Computed values

| Crystal | Symmetry | Method | Result |
|---|---|---|---|
| copper magnesium gallium selenide (CuMg2GaSe4) | I-42m | Boltzmann equation in r2SCAN | share of the lattice thermal conductivity that is tunnelling between modes at 300 K by the Boltzmann equation in r2SCAN 2.07 %; ratio of the best direction's lattice thermal conductivity to the worst's at 300 K by the Boltzmann equation in r2SCAN 1.08; lattice thermal conductivity in its worst direction at 300 K by the Boltzmann equation in r2SCAN 5.49 W/(m K); mean width of the phonons, as a share of their frequency, at 300 K by the Boltzmann equation in r2SCAN 1.61 %; mean lattice thermal conductivity in r2SCAN at 300 K 5.77 W/(m K) |
| Cu2CdGeSe2S2 | C2 | Boltzmann equation in r2SCAN | share of the lattice thermal conductivity that is tunnelling between modes at 300 K by the Boltzmann equation in r2SCAN 2.70 %; ratio of the best direction's lattice thermal conductivity to the worst's at 300 K by the Boltzmann equation in r2SCAN 1.13; lattice thermal conductivity in its worst direction at 300 K by the Boltzmann equation in r2SCAN 3.45 W/(m K); mean width of the phonons, as a share of their frequency, at 300 K by the Boltzmann equation in r2SCAN 3.31 %; mean lattice thermal conductivity at 300 K by the Boltzmann equation in r2SCAN 3.68 W/(m K) |